DFT results

Formula & Space group & Case & Method & Remark & Result \\
\hline
tetragonal V$_{5}$Ge$_{3}$ & I4/mcm & neutral vanadium monovacancy, site 16k at 0.08 0.23 0, V-rich & DFT-r2SCAN & - & unrelaxed formation energy 2.17 eV; change of net moment 2.4 μB \\
rhombohedral Pu$_{2}$Br$_{4}$F & R$\bar{3}$m & - & r2SCAN+U & - & states at the Fermi level per eV per atom of its element (Pu 6d) 0.021; states at the Fermi level per eV per atom of its element (Pu 5f) 4.58; states at the Fermi level per eV per atom of its element (Br 4p) 0.047; states at the Fermi level per eV per atom of its element (F 2p) 0.021 \\
ternary skutterudite Rh2Ge3Se3 & R-3 & Cl on Se's site, site 18f at 0.02 0.19 0.33 & DFT-HSE06 & further charges may be stable & transition level above valence band (+1/0) 0.93 eV; transition level below conduction band (+1/0) 0.04 eV \\
tetragonal WPt$_{9}$In$_{2}$ & P4/mmm & - & DFT-HSE06 & - & density of states within about 0.4 eV of the Fermi level 0.339 states/eV per atom \\
P2/c NiWO4(120) on P63/mmc BaNiO3(10-10) & - & - & r2SCAN+rVV10 & - & work of separation 0.986 J/m²; shortest distance across 2.02 Å; interface dipole 3.03 eV \\
orthorhombic NaP & P2$_{1}$2$_{1}$2$_{1}$ & (001) surface, 5.0 Å film & DFT (LDA) & - & calculated band gap 1.19 eV \\
MnFe3Co4 & Im-3m & - & DFT-r2SCAN & - & energy of formation -0.23 eV/atom \\
monoclinic C$_{3}$H$_{16}$N$_{2}$O$_{8}$P$_{2}$ & C2/c & - & r2SCAN+rVV10 & - & energy above hull 39 meV/atom; cohesive energy 4.23 eV/atom; density 1.86 g/cm³ \\
hexagonal Ta$_{4}$AlC$_{3}$(0001)/cubic calcium fluoride (110) & - & - & r2SCAN+rVV10 & - & shortest distance across 1.81 Å; interface dipole 3.02 eV \\
hexagonal Y$_{2}$Au$_{3}$Al$_{6}$ & P$\bar{6}$2m & - & DFT-r2SCAN & - & states at the Fermi level per eV per atom of its element (Y 4d) 0.97; states at the Fermi level per eV per atom of its element (Au 5d) 0.083; states at the Fermi level per eV per atom of its element (Al 3p) 0.39 \\
orthorhombic Al$_{2}$Ga$_{2}$PAsSb$_{2}$ & Amm2 & - & SevenNet-0 (machine-learned potential) & - & bulk modulus 54 GPa \\
rhombohedral PaMnRu$_{2}$ & R$\bar{3}$m & (11$\bar{2}$0) surface & DFT-r2SCAN & - & surface energy 1.44 J/m2 \\
alpha-RbN$_{3}$ & - & holes & HSE06 + spin-orbit coupling & - & Seebeck coefficient at 600 K (doping 1e+18 per cm³) 745 μV/K; Seebeck coefficient at 600 K (doping 1e+19 per cm³) 547 μV/K; Seebeck coefficient at 600 K (doping 1e+20 per cm³) 351 μV/K; Seebeck coefficient at 600 K (doping 1e+21 per cm³) 170 μV/K \\
γ-Sr$_{2}$GeSe$_{4}$(100)/cubic calcium fluoride (110) & - & - & r2SCAN+rVV10 & - & work of separation 0.59 J/m²; shortest distance across 2.44 Å; interface dipole 1.00 eV \\
AgSnF6 & P-1 & - & DFT-r2SCAN & - & energy of formation -2.17 eV/atom \\
trigonal Mg$_{2}$In$_{2}$Se$_{5}$ & P$\bar{3}$m1 & In-on-Se antisite defect, site 2d at 1/3 2/3 0.4 & r2SCAN+rVV10 with HSE06 band edges & further charges may be stable & zero phonon line (hole capture at charge 0) 0.92 eV; relaxation energy (hole capture at charge 0) 0.40 eV; mean phonon energy (hole capture at charge 0) 15 meV; lower bound on the Huang Rhys factor (hole capture at charge 0) 25.7; classical barrier to nonradiative capture (hole capture at charge 0) 0.17 eV; emission peak if radiative (hole capture at charge 0) 0.52 eV \\
triclinic HfNb$_{3}$In$_{2}$ & P1 & -3% biaxial strain in the (001) plane & DFT-r2SCAN & - & volume 19.0 Å³/atom \\
orthorhombic CrFeIr$_{2}$ & Pmmm & +2% biaxial strain in the (001) plane & PBEsol+DMFT & - & calculated band gap 0.00 eV \\
CaRhIn & Pnma & - & DFT-r2SCAN & - & reflectance (450 nm) 55 %; reflectance (550 nm) 59 %; reflectance (633 nm) 62 %; reflectance (650 nm) 63 % \\
orthorhombic ZnScCrO$_{4}$ & Imma & at 300 K & r2SCAN+U & - & lattice thermal conductivity 24 W/(m K); isotopically pure lattice thermal conductivity 24 W/(m K); lattice thermal conductivity in 100 nm grains 10 W/(m K); lattice thermal diffusivity 8.4 mm²/s; isochoric heat capacity 2.81 MJ/(m³ K); heat capacity weighted anharmonic linewidth percent of frequency 1.1 \\
cubic KNa$_{2}$P & Fm$\bar{3}$m & temperature: 300 & Boltzmann equation in PET-MAD, on a structure that the potential relaxed and DFT didn't & - & share of the lattice thermal conductivity that is tunnelling between modes at 300 K by the Boltzmann equation in a learned potential 15.90 %; share of the heat-carrying phonons' scattering that is by four-phonon collisions at 300 K by the Boltzmann equation in a learned potential 17.6 %; free path beyond which half of the heat is carried at 300 K by the Boltzmann equation in a learned potential 5.7 nm; lattice thermal conductivity along a at 300 K by the Boltzmann equation in a learned potential 1.20 W/(m K); lattice thermal conductivity along b at 300 K by the Boltzmann equation in a learned potential 1.20 W/(m K); lattice thermal conductivity along c at 300 K by the Boltzmann equation in a learned potential 1.20 W/(m K) \\
monoclinic YInGeS$_{4}$ & P2$_{1}$ & substitutional Sc impurity at the Y site, 1 in 4 & DFT-HSE06 & - & lattice constant a 6.451 Å; lattice constant b 6.668 Å; lattice constant c 8.712 Å; mean distance from the doped site to its 7 nearest neighbours 2.738 Å; change in volume per atom -1.386 % \\
trigonal Cd$_{6}$Ni$_{2}$Pt & P$\bar{3}$m1 & - & DFT-PBEsol & - & calculated band gap 0.00 eV \\
HfSi2GeO8 & Immm & - & DSH & - & calculated smallest direct gap 5.889 eV \\